Calculated properties

crystal; symmetry; system; method; remark; result
amorphous Sn₅Ge₂₂Sb₁₄Se₅₉ (at.%); -; -; r²SCAN+rVV10; a learned potential made the glass; "electronic dielectric constant 8.95; static relative permittivity 18.3"
LaRhTeO₆; P3̄1c, trigonal; at 600 K; DFT (r2SCAN); -; "lattice thermal conductivity (k_L) 4.0 W m-1 K-1; lattice thermal conductivity κ_pure of isotopically pure material 4.1 W m-1 K-1; κ_ph with boundary scattering for 100 nm grains 3.4 W m-1 K-1; thermal diffusivity α (lattice only) 1.5 mm²/s; volumetric heat capacity at constant volume 2.78 MJ/(m³ K); heat-capacity-weighted anharmonic linewidth-to-frequency ratio in percent 2.0"
hafnium zirconium vanadium nitride (HfZr₂VN₄); P2/m, monoclinic; -; DFT (PBEsol); -; "average DOS within approximately ±0.2 eV of the Fermi level 0.408 states/eV per atom; spin polarization P close to the Fermi level 5.69 %; largest on-site spin moment 0.991 μB"
strontium ruthenium oxide (SrRuO₃); Cm, monoclinic; (110)-oriented surface, Sr-terminated, with O and Sr beneath, from the bulk band edges; DFT (r2SCAN); -; surface electron affinity 2.64 eV